| Crystal | Space group | Theory | Result |
|---|---|---|---|
| CsNaO2 | P63/mmc | r²SCANh | unit cell volume 147.4 Å³; number of atoms in the cell 8 |
| SnZn2PSb | P4mm | PET-OMat-S (machine-learned potential) | volume of the conventional unit cell 125.4 Å³; number of formula units Z 1; volume per atom 25.08 Å³ |
| tetragonal palladium gold gallium phosphide (Pd$_4$AuGaP) | P4/mmm, No. 123 | HSE06 | unit cell volume 106.3 Å³; number of formula units Z 1 |
| tetragonal strontium tin oxide | I4/mcm, No. 140 | MACE-MPA-0 (machine-learned potential) | conventional cell volume 274.3 Å³; number of atoms in the cell 20; volume per atom 13.71 Å³ |
| hexagonal FeInO$_3$ | - | r²SCAN | unit-cell volume (10 atoms) 117.4 Å³ |
| ReMoO6 | P4212 | PET-OMat-S (machine-learned potential) | cell volume V (16 atoms) 221.3 Å³; volume per atom 13.83 Å³ |
| orthorhombic Na$_2$O$_8$PWY | Ibca, No. 73 | r²SCAN | volume of the conventional unit cell (Z = 8) 1499 Å³; volume per atom 14.41 Å³ |
| monoclinic potassium nickel cobalt oxide (KNi$_2$CoO$_6$) | Cm, No. 8 | r²SCAN+rVV10 | cell volume V (Z = 2) 252.8 Å³ |
| cubic magnesium iron chromium oxide (MgFeCr$_4$O$_8$) | F-43m, No. 216 | HSE06 | unit cell volume 581.8 Å³; number of atoms in the cell 56; volume per atom 10.39 Å³ |
| monoclinic Br$_3$Cl$_3$Cu$_2$Rb$_2$ | Cm, No. 8 | PBEsol | cell volume V 514.2 Å³; number of formula units Z 2; volume per atom 25.71 Å³ |
| orthorhombic strontium manganese oxide (Sr$_2$MnO$_3$) | Immm, No. 71 | r²SCAN | cell volume (12 atoms) 176.7 Å³ |
| hexagonal lanthanum palladium antimonide (LaPdSb) | P6$_3$mc, No. 186 | r²SCAN | cell volume V (6 atoms) 153.2 Å³; volume per atom 25.53 Å³ |
| KZnGaSi3As2Se | P3m1 | r²SCAN | volume of the conventional unit cell (9 atoms) 208.2 Å³ |
| orthorhombic scandium indium zinc selenide (ScInZnSe$_3$) | Cmcm, No. 63 | HSE06 | volume of the unit cell (24 atoms) 604.6 Å³; volume per atom 25.19 Å³ |
| Rh7SnBi2Te2 | C2/m | r²SCAN | unit cell volume 476.2 Å³; number of atoms in the cell 24 |
| monoclinic potassium selenide (KSe$_3$) | C2, No. 5 | r²SCAN+rVV10 | volume of the conventional unit cell (Z = 4) 486.6 Å³ |
| monoclinic As$_4$S$_7$ | C2/m, No. 12 | r²SCAN+D4 | cell volume V 1258 Å³; number of atoms in the cell 44 |
| trigonal ordered MoS$_{0.25}$Te$_{1.75}$ | P3m1, No. 156 | r²SCAN+rVV10 | volume of the conventional unit cell 295.1 Å³; number of atoms in the cell 12; volume per atom 24.59 Å³ |
| tetragonal intermetallic Li$_2$La$_2$Pr$_4$Ga | I4/mmm, No. 139 | r²SCAN | unit cell volume (Z = 2) 569.2 Å³ |
| rhombohedral GePb$_4$ | R-3m, No. 166 | PBE | unit cell volume (hexagonal axes) 1194 Å³; number of formula units Z 6 |
| orthorhombic tantalum niobium antimonide (TaNb$_3$Sb$_4$) | Pmm2, No. 25 | PBE | volume of the unit cell 171.4 Å³; number of formula units Z 1 |
| hexagonal intermetallic MgBi$_2$ | P6/mmm, No. 191 | r²SCAN | cell volume (Z = 1) 89.82 Å³; volume per atom 29.94 Å³ |
| Ba2TiO4 | I4/mmm | HSE06 | volume of the unit cell 212.4 Å³; number of formula units Z 2 |
| hexagonal potassium hafnium oxide (K$_2$HfO$_3$) | P6$_3$/mcm, No. 193 | r²SCAN+rVV10 | cell volume V 357.4 Å³; number of formula units Z 4; volume per atom 14.89 Å³ |